| formula | space group | theory | result |
|---|---|---|---|
| Fe(HF₂)F₂ | Cc | r2SCAN+U | unit cell volume (Z = 4) 261.4 Å³ |
| Ga₄In₃Sb₇ | R3m | DFT (r2SCAN) | volume of the unit cell (hexagonal axes) 1328 Å³; number of atoms in the cell 42 |
| NbMo | Cmmm | r2SCAN+SOC | unit cell volume 66.66 Å³; number of atoms in the cell 4 |
| ScAgO₂ | P6₃/mmc | SevenNet-0 (machine-learned potential) | unit-cell volume 113.8 Å³; number of atoms in the cell 8 |